filled skutterudite CaOs4Sb12 [Im-3] | PBE | cell volume (34 atoms): 839.7 Å³
cubic HfAuZn2 [F-43m] | LDA | volume of the unit cell (Z = 4): 253.6 Å³
alpha-MgCl2 [R-3m] | PBE+D3(BJ) | unit cell volume (hexagonal axes, 9 atoms): 200.2 Å³
trigonal Mo2S3Se [P3m1] | GFN1-xTB (tight binding) (remark: doubtful: it relaxed to a cell whose proportions differ from the given one's by over 8%) | unit cell volume: 110.7 Å³ | number of formula units Z: 1
K2CdP2O7 [P-421m] | r2SCAN | volume of the unit cell (24 atoms): 381.6 Å³
tetragonal AgIn2AsS2 [I-4m2] | r²SCAN+rVV10 | cell volume V: 306.2 Å³ | number of atoms in the cell: 12
trigonal BaSrCaMgSn2O8 [P3m1] | PBE | unit-cell volume: 217.9 Å³ | number of formula units Z: 1
Bi6Zn2Ru8O27 [C2] | r2SCAN | unit cell volume: 1072 Å³ | number of atoms in the cell: 86 | volume per atom: 12.46 Å³